formula; space group; theory; result
cubic LiMoTiZr; #216; PET-MAD-S 1.6 (machine-learned potential); "volume of the conventional unit cell 272.5 Å³; number of atoms in the cell 16"
orthorhombic La2LiMgRh2Si4; #21; DFT-PBEsol; "volume of the conventional unit cell 358.0 Å³; number of atoms in the cell 20; volume per atom 17.90 Å³"